Computed values

rhombohedral ordered GaP0.5As0.5 (R3m), (11-20) facet, 9.7 Å film | LDA | calculated bandgap 0.70 eV; vs experimental value: bulk GaP0.5As0.5 (alloy, F-43m): band gap 2.05 eV
cubic bismuth antimonide (BiSb) (Fm-3m), wavelength: 532, thickness: 10 | PBEsol, from the optical spectrum | intraband plasma energy ħω_p 6.33 eV